Simulation summary

Compound; Space group; Method; Remark; Result
WNb; Pm-3m; r2SCAN; -; cell volume (2 atoms) 33.73 Å³
K8ZnTl10; P4/nnc; r2SCAN; -; "unit cell volume 1477 Å³; number of atoms in the cell 38"
YHgGa2Al; F222; HSE12; -; "unit-cell volume 400.8 Å³; number of formula units Z 4"
Ba3Mg3Sb2AsH3; R3; PBEsol; -; unit cell volume (hexagonal axes, Z = 3) 845.2 Å³
Ag2GeO2; C2/c; PBEsol; -; "volume of the unit cell (20 atoms) 300.6 Å³; volume per atom 15.03 Å³"
Li2OsO5; R32; r2SCAN; -; "conventional cell volume (hexagonal axes) 338.4 Å³; number of formula units Z 3; volume per atom 14.10 Å³"
tolbachite (copper(II) chloride); -; r2SCANh; -; "cell volume 137.3 Å³; number of atoms in the cell 6"
ZrVNi2Si4; P4mm; PBEsol; -; unit cell volume (Z = 1) 107.9 Å³
WRh3; Pm-3m; AM05; -; "unit cell volume 55.59 Å³; number of atoms in the cell 4"
L12 VIr3; -; LDA; -; volume of the conventional unit cell (Z = 1) 53.73 Å³
Ca2IrCrO6; P-1; PBE+U; -; conventional cell volume (20 atoms) 231.8 Å³
ReBr2Cl2; Fdd2; r2SCAN+rVV10; -; volume of the unit cell (Z = 8) 1013 Å³
MgSc2B6; P6/mmm; HSE03; -; "cell volume V (Z = 1) 88.48 Å³; volume per atom 9.831 Å³"
YGa6; Pm-3m; PBE; -; "cell volume V 210.9 Å³; number of formula units Z 1"
PbGe2Si5; Fmm2; SevenNet-0 (machine-learned potential); -; "unit cell volume 751.2 Å³; number of formula units Z 4"
Ca2Pb6Sn11O30; R-3; r2SCAN+rVV10; -; "volume of the conventional unit cell (hexagonal axes, 147 atoms) 2323 Å³; volume per atom 15.80 Å³"
Mo2OCl8; C2/m; r2SCAN+U+rVV10; -; "unit-cell volume 565.6 Å³; number of formula units Z 2"
ZrAu4Al3; R-3m; r2SCAN; -; "unit cell volume (hexagonal axes) 412.1 Å³; number of formula units Z 3"
In2Ga2AsSbP2; Pm; PET-OMat-S (machine-learned potential); -; "unit cell volume 212.1 Å³; number of formula units Z 1; volume per atom 26.51 Å³"
NiCu; P-6m2; EAM (force field); -; "unit-cell volume 23.05 Å³; number of atoms in the cell 2"
coloradoite (mercury telluride); -; r2SCAN; -; "unit cell volume 283.4 Å³; number of formula units Z 4"
Y2BiSbO6; R3; r2SCAN; doubtful; unit-cell volume (hexagonal axes, 30 atoms) 521.0 Å³
Ce2Ni2Al3Si5; Cm; PET-OMat-S (machine-learned potential); -; "unit cell volume (Z = 2) 395.7 Å³; volume per atom 16.49 Å³"
Li5NI2; Immm; PET-OMAD-S+D3(BJ) (machine-learned potential); -; "cell volume (16 atoms) 294.1 Å³; volume per atom 18.38 Å³"
H4InNF4; I4/mcm; PBE+D3(BJ); -; unit cell volume (40 atoms) 434.3 Å³
Cd3HgS4; Amm2; Stillinger-Weber (force field); -; "cell volume V 398.6 Å³; number of formula units Z 2; volume per atom 24.91 Å³"
Ba3GeO5; I4/mcm; r2SCAN; -; "cell volume (Z = 4) 623.2 Å³; volume per atom 17.31 Å³"
Gd4AuBi3; Pm-3m; r2SCAN; -; "volume of the unit cell 250.6 Å³; number of atoms in the cell 8"
CsPrSe2; R-3m; r2SCAN+rVV10; -; "cell volume V (hexagonal axes) 418.2 Å³; number of atoms in the cell 12"
Mo2IrRh; Pmm2; PBEsol; -; "cell volume V (4 atoms) 57.56 Å³; volume per atom 14.39 Å³"
AlBP2; Pmn21; AM05; -; "cell volume 124.2 Å³; number of formula units Z 2"
Zr4Te3Se; C2; SG4; -; "cell volume 358.0 Å³; number of atoms in the cell 16"